InSbSSe2, neutral selenium-on-indium antisite (Se_In) in a sheet, 35 atoms/cell by HSE12 => computed widest gap near the Fermi level 1.135 eV, computed gap between filled and empty levels 1.135 eV, net spin moment of the cell 1 μB, largest spin moment on one atom 0.183 μB
HfCaGeO5 [C2/c] by HSE06 hybrid DFT => computed widest gap near the Fermi level 5.627 eV, computed gap between filled and empty levels 5.627 eV
Ga8Se3S5 [P1], neutral vacant selenium site (Vac_Se) (site 1 of 3), 32 atoms/cell by HSE06+D3(BJ) => computed widest gap near the Fermi level 0.976 eV, computed gap between filled and empty levels 0.976 eV
GaAlSeS [P3m1], neutral S-on-Se antisite, 36-atom cell by rVV10 => computed widest gap near the Fermi level 1.220 eV, computed gap between filled and empty levels 1.220 eV